First-principles data

With r2SCAN, we obtain for PrPt4B (praseodymium platinum boride) [P6/mmm, No. 191] a width of hyperbolic range of 0.00 eV and a mean interband ε2 from 800 to 2500 nm of 39. With r2SCAN, we obtain for Ni3RuAl4 intermetallic [P4/mmm, No. 123] a volume of 12.2 Å³/atom.